Calculated properties

Formula  Symmetry  Functional  Remark  Result
Zr₄SnSe₁₀ (zirconium tin selenide)  C2/m  HSE06+D3  -  unit cell volume 787.0 Å³; number of formula units Z 2
ScFe₄Al₈ intermetallic  I4/mmm  DFT (r2SCAN)  -  unit cell volume 368.4 Å³; number of atoms in the cell 26; volume per atom 14.17 Å³
InB₂N₂P  P3m1  DFT (PBEsol)  -  unit cell volume 65.85 Å³; number of atoms in the cell 6
PtTaSe₄ (platinum tantalum selenide)  C2/m  rev-vdW-DF2  -  cell volume V 270.2 Å³; number of atoms in the cell 12; volume per atom 22.52 Å³
ordered Ba₀.₅Sr₀.₅Zr₀.₅Ti₀.₅O₃  F4̄3m  SevenNet-l3i5+D3(BJ) (machine-learned potential)  -  unit cell volume 543.6 Å³; number of atoms in the cell 40; volume per atom 13.59 Å³
La₂Ir₂GeAs  Imm2  DFT (r2SCAN)  -  volume of the unit cell 268.8 Å³; number of formula units Z 2
Ca₅B₃O₉F  Cm  DFT (PBEsol)  -  cell volume V (36 atoms) 449.5 Å³; volume per atom 12.49 Å³
PdIn2  Fm-3m  DFT (PBEsol)  -  unit cell volume (Z = 4) 256.7 Å³
Tl₂ZnSiSe₄  I4̄2m  r2SCAN+rVV10  -  volume of the unit cell (16 atoms) 407.7 Å³; volume per atom 25.48 Å³
Y₂ScAlO₆ (yttrium scandium aluminum oxide)  P6̄m2  MACE-MPA-0 (machine-learned potential)  -  unit cell volume 129.8 Å³; number of formula units Z 1; volume per atom 12.98 Å³
ordered Si₀.₅Sn₀.₅  Fm3̄m  DFT (PBEsol)  -  unit cell volume 173.3 Å³; number of atoms in the cell 8
TlU₂Se₆ (thallium uranium selenide)  Immm  r2SCAN+rVV10  -  unit-cell volume (18 atoms) 487.3 Å³
CrFe₂ intermetallic  Fmmm  DFT (PBEsol)  not the ground state  unit cell volume (12 atoms) 130.3 Å³; volume per atom 10.86 Å³
SrCa2SiO5  P-4c2  DFT (r2SCAN)  -  volume of the conventional unit cell (36 atoms) 504.7 Å³; volume per atom 14.02 Å³
Ba₆Ti₄O₁₃(O₂)  P4/nmm  r2SCAN+rVV10  -  unit cell volume 696.5 Å³; number of formula units Z 2
Pt₃Cd₃In₂ intermetallic  Pmm2  PET-OMAD-S (machine-learned potential)  -  volume of the unit cell (Z = 1) 142.5 Å³
Zr₃GeO₈  Immm  rigid-ion Morse (force field)  -  unit cell volume (24 atoms) 287.2 Å³
Sc₂GeS₄  C2/m  PET-MAD-S 1.6 (machine-learned potential)  -  volume of the conventional unit cell 301.7 Å³; number of atoms in the cell 14; volume per atom 21.55 Å³
CsCl-type LiAu  Pm3̄m  DFT (r2SCAN)  -  conventional cell volume 29.60 Å³; number of formula units Z 1
TiIrRhIn intermetallic  I4̄m2  DFT (r2SCAN)  -  cell volume V (Z = 2) 124.7 Å³
SrMg₂Au intermetallic  Cmcm  r2SCAN+SOC  -  cell volume 416.9 Å³; number of formula units Z 4; volume per atom 26.05 Å³
V₂TiTa₂C₅ (vanadium titanium tantalum carbide)  R3m  SevenNet-l3i5 (machine-learned potential)  -  cell volume (hexagonal axes, 30 atoms) 305.3 Å³
Bi₃In₅S₁₂ (bismuth indium sulfide)  C2/m  DFT (r2SCAN)  -  volume of the conventional unit cell 1882 Å³; number of formula units Z 4; volume per atom 23.52 Å³
Nb₄Ti₂Mo₃ intermetallic  P3̄m1  DFT (r2SCAN)  -  unit cell volume (Z = 1) 150.8 Å³
farringtonite Mg3(PO4)2  P21/c  DFT (r2SCAN)  -  volume of the unit cell 316.7 Å³; number of formula units Z 2; volume per atom 12.18 Å³
GdMg7Hg24SbTe31  R3m  r2SCAN+rVV10  -  cell volume V (hexagonal axes) 6561 Å³; number of formula units Z 3
CaCd₂P₂ (calcium cadmium phosphide)  P3̄m1  hybrid DFT (HSE06)  -  unit cell volume (5 atoms) 112.4 Å³
Co₂TiSi (cobalt titanium silicide)  Fm3̄m  DFT (r2SCAN)  -  cell volume V (Z = 4) 186.6 Å³
BiSI  P3̄m1  rev-vdW-DF2  -  unit cell volume (Z = 2) 195.4 Å³; volume per atom 32.57 Å³
Cs₂S₂ (cesium sulfide)  Pbam  r2SCAN+rVV10  -  cell volume 269.5 Å³; number of formula units Z 2
NiSbO₄  I4₁md  r2SCAN+U  -  cell volume V (Z = 4) 254.9 Å³
WVN₂ (tungsten vanadium nitride)  P6̄m2  DFT (PBEsol)  -  unit-cell volume 37.05 Å³; number of formula units Z 1